Computed values

[BLYP] infinite-layer SrCuO₂: volume of the conventional unit cell = 57.15 Å³, number of atoms in the cell = 4
[PET-MAD-S 1.6 (machine-learned potential)] Al₃Ga₂P₄Sb in Cm: volume of the conventional unit cell = 438.9 Å³, number of formula units Z = 2, volume per atom = 21.95 Å³
[GGA-PBEsol] Al₂Ge₂O₇ in P2₁/c: volume of the conventional unit cell = 251.9 Å³, number of formula units Z = 2
[r2SCAN meta-GGA] ZnGeAsP in I2₁2₁2₁: volume of the conventional unit cell (16 atoms) = 339.2 Å³